DFT results

When InSbSeTe$_{2}$ (R3m) is calculated with r2SCAN+D3(BJ), the unit cell volume (hexagonal axes) is 451.6 Å³, the number of formula units Z is 3 and the volume per atom is 30.11 Å³. When CuSbTeSe (P63mc) is calculated with HSE06, the unit cell volume is 209.5 Å³ and the number of atoms in the cell is 8. We ran r2SCAN on NiAs-type TeZr (P6$_{3}$/mmc) and found that its unit-cell volume is 96.56 Å³ and its number of atoms in the cell is 4. We ran r2SCAN on BaLa4Cu5O12 (P4/m) and found that its volume of the unit cell is 288.4 Å³ and its number of formula units Z is 1. We ran r2SCAN on Cl$_{4}$FeNa$_{2}$ (Pbam) and found that its volume of the unit cell (Z = 2) is 305.3 Å³. We ran r2SCAN on Ga$_{2}$HfMgO$_{6}$ (R3) and found that its unit cell volume (hexagonal axes, Z = 3) is 314.3 Å³. We ran PBEsol on half-Heusler MnNiSb (F-43m) and found that its cell volume (12 atoms) is 197.3 Å³. We ran MACE-MPA-0 (machine-learned potential) on FeMnCuNi (Pmmm) (remark: not the ground state) and found that its cell volume V (Z = 1) is 48.18 Å³. We ran r2SCAN on C$_{3}$ThY$_{2}$ (P-3m1) and found that its unit-cell volume (Z = 1) is 104.8 Å³. We ran PBEsol on Ge$_{5}$Pb$_{2}$Si$_{3}$ (C2) and found that its unit cell volume is 493.4 Å³ and its number of atoms in the cell is 20. When Zr2V3Al (R-3m) is calculated with r2SCAN, the volume of the unit cell (hexagonal axes, Z = 3) is 303.9 Å³. When MgNbOsGa (F-43m) is calculated with r2SCAN, the unit cell volume (Z = 4) is 246.8 Å³. We ran r2SCAN on Ge$_{3}$Ni$_{2}$PtSi$_{3}$ (Amm2) and found that its unit cell volume (Z = 2) is 269.5 Å³ and its volume per atom is 14.97 Å³. When HfS$_{6}$Ti$_{2}$ (C2/m) is calculated with rev-vdW-DF2, the volume of the unit cell is 358.3 Å³ and the number of formula units Z is 2. When Rb2NiP2 (Cmcm) is calculated with r2SCAN+rVV10, the unit cell volume (Z = 4) is 523.6 Å³. When BF$_{4}$Rb (P4$_{2}$/nmc) is calculated with r2SCAN, the unit-cell volume (12 atoms) is 188.8 Å³ and the volume per atom is 15.73 Å³. When Ag$_{6}$Al$_{7}$O$_{12}$ (P-31m) is calculated with r2SCAN, the unit-cell volume (Z = 1) is 272.0 Å³. We ran r2SCAN on Mg4CdSe5 (P3m1) and found that its conventional cell volume is 536.2 Å³ and its number of formula units Z is 2. When Ti2HgN2 (P4mm) is calculated with r2SCAN, the unit cell volume is 82.52 Å³ and the number of atoms in the cell is 5. We ran PET-MAD-S 1.6 (machine-learned potential) on Al$_{5}$CuW$_{2}$ (P4/mmm) and found that its unit cell volume (8 atoms) is 116.1 Å³. We ran PET-MAD-S 1.6 (machine-learned potential) on BaIn$_{6}$Pt$_{4}$ (I-42m) and found that its unit cell volume is 507.0 Å³ and its number of formula units Z is 2. When Os$_{2}$Ta$_{2}$Ti (R-3m) is calculated with PBE, the unit cell volume (hexagonal axes) is 480.0 Å³ and the number of formula units Z is 6. When BaH$_{4}$N$_{4}$Sr$_{3}$ (Imm2) is calculated with MS-PBEl, the unit cell volume is 394.2 Å³ and the number of formula units Z is 2. When Hf$_{2}$Sn (I4/mcm) is calculated with PET-OMAD-S (machine-learned potential), the unit cell volume is 259.9 Å³ and the number of atoms in the cell is 12.